{"formula": "BaCdAsF", "sg": "P4/nmm, no. 129", "xc": "DFT (PBEsol)", "volume of the conventional unit cell (Z = 2) [Å³]": 181.5, "volume per atom [Å³]": 22.69}
{"formula": "calcium molybdenum oxide Ca₃MoO₆", "sg": "C2/m, no. 12", "xc": "DFT (PBEsol)", "unit-cell volume (Z = 2) [Å³]": 258.0}
{"formula": "RuCu2Al", "sg": "Fm-3m", "xc": "PET-OMAD-S (machine-learned potential)", "unit cell volume [Å³]": 199.6, "number of formula units Z": 4, "volume per atom [Å³]": 12.47}
{"formula": "intermetallic Ba₂Au₅Al", "sg": "I4mm, no. 107", "xc": "r2SCAN meta-GGA", "cell volume (16 atoms) [Å³]": 430.2, "volume per atom [Å³]": 26.89}
{"formula": "Ag₂HgGeSe₂Te₂", "sg": "P1, no. 1", "xc": "PET-OMat-S (machine-learned potential)", "unit cell volume (Z = 1) [Å³]": 242.0}
{"formula": "tantalum carbide Ta₃C", "sg": "R-3m, no. 166", "xc": "r2SCAN meta-GGA", "unit-cell volume (hexagonal axes) [Å³]": 180.7, "number of atoms in the cell": 12}
{"formula": "RbKGe₂H₆", "sg": "Pm, no. 6", "xc": "HSE06 hybrid DFT", "unit cell volume (10 atoms) [Å³]": 184.4, "volume per atom [Å³]": 18.44}
{"formula": "Nb4Ag", "sg": "I4/m", "xc": "r2SCAN meta-GGA", "unit cell volume (10 atoms) [Å³]": 180.8, "volume per atom [Å³]": 18.08}
{"formula": "cubic Laves phase LaRu₂", "xc": "BEEF-vdW", "unit cell volume [Å³]": 465.4, "number of atoms in the cell": 24, "volume per atom [Å³]": 19.39}
{"formula": "intermetallic EuCa₂Zn₂", "sg": "Cmmm, no. 65", "xc": "SOGGA", "unit cell volume [Å³]": 283.4, "number of atoms in the cell": 10}
{"formula": "Hf4MoN5", "sg": "R-3m", "xc": "DFT (PBE)", "volume of the unit cell (hexagonal axes) [Å³]": 345.9, "number of atoms in the cell": 30, "volume per atom [Å³]": 11.53}
{"formula": "TiNb₃S₆Se₂", "sg": "R-3m, no. 166", "xc": "r2SCAN meta-GGA", "unit cell volume (hexagonal axes) [Å³]": 737.6, "number of formula units Z": 3}